Calculated properties

CuNiCoSe4 in Imma by r2SCAN => Co–Se nearest-neighbor distance 2.37 angstrom, Cu–Se nearest-neighbor distance 2.37 angstrom, Ni–Se nearest-neighbor distance 2.40 angstrom
NaAu(IO3)4 in P21/c by r2SCAN => I–O nearest-neighbor distance 1.79 angstrom, Au–O nearest-neighbor distance 2.00 angstrom, Na–O nearest-neighbor distance 2.38 angstrom